{"compound": "Hg2SSe", "space_group": "R3m", "system": "R3m order with 38% unlike pairs", "method": "DFT-r2SCAN", "total energy with respect to the R3m configuration with 25% unlike-atom pairs [meV atom⁻¹]": 0.086}